VASP (PBEsol with hybrid band edges) gives GaAs:Zn (N_Zn = 10^20.4 cm⁻³, T_growth = 1000 °C, anion share = 0.5) a log10 of the holes per cm³ of 20.21, an acceptor level of 0.0223 eV and a supersaturation of 0.0367 eV.
PBE0@PBE predicts that KYO2 (space group R-3m) has a theoretical band gap of 6.57 eV.
r²SCAN gives AgTi2 (space group I4/mmm) a volume of 17.1 Å³/atom.
r2SCAN+U+rVV10 predicts that CoTiI5 (space group Cmme) has a largest atomic moment of 2.56 μB, a magnetisation of 0.00 T and a lead of parallel spins over the best other order of -81 meV per magnetic atom.
r²SCAN predicts that AlInTi4C2 (space group P-6m2) has a volume of 14.5 Å³/atom.
r²SCAN predicts that AgPtCs (space group P4/mmm) has a largest atomic moment of 0.20 μB, a magnetisation of 0.03 T, a size of the spin polarisation at Fermi level of 66 % and a lead of parallel spins over the best other order of 1.2 meV per magnetic atom.
r2SCAN+rVV10 gives AuCsO (space group Cmcm) a density of 6.57 g/cm³ and a cohesive energy of 3.38 eV/atom. Experimentally, AuCsO (tetragonal, KAgO type, I-4) has a density of 7.26 g/cm³ (directly measured density).
PBEsol gives SrBrCl (space group P4/nmm) a static dielectric constant of 16.3.
RPBE predicts that the (0001) surface of CoNi2Cu2 (space group R-3m) has an adsorption energy of H by RPBE of -0.08 eV, an adsorption energy of CO by RPBE of -0.50 eV and an adsorption energy of H less that of CO by RPBE of 0.42 eV.
PBE predicts that an O substitutional on N (O_N) (site 2 of 6) in Ga2InN3 (space group P3m1) (1 in 18) has a lattice constant a of 3.344 Å, a lattice constant c of 16.48 Å, a mean distance from the doped site to its 4 nearest neighbours of 2.106 Å and a change in volume per atom of 1.015 %.
the Bethe-Salpeter equation (on r2SCAN's bands) gives WSnO4 (space group I4_1/a) a binding energy of the lowest singlet exciton by the Bethe-Salpeter equation of 0.397 eV, a height of the first bright exciton above the lowest singlet of 0.000 meV and a total oscillator strength of the first bright exciton of 4.64 per nm³.
PBEsol gives B11 TiAg (space group P4/nmm) (-1.5% biaxial strain in the (001) plane) (remark: doubtful) a mean Fermi velocity of 2.406 10⁵ m/s and an energy relative to the unstrained cell of 4.055 meV/atom.
r²SCAN predicts that Ga2MgTe4 (space group P-42m) has an electronic permittivity by r2SCAN of 7.93.
PBEsol predicts that zinc-blende AlP (space group F-43m) has a mean lattice thermal conductivity at 300 K of 86.25 W/(m K) and a mean lattice thermal conductivity at 300 K with a single isotope of each element of 86.25 W/(m K). In experiments on it, the thermal conductivity is 0.9 W/(cm K) (zincblende).
r2SCAN+rVV10 predicts that Li2CdCl4 (space group Cm) has a volume of 21.7 Å³/atom.
r²SCAN predicts that InCsO2 (space group I-42d) has a formation energy of -1.67 eV/atom.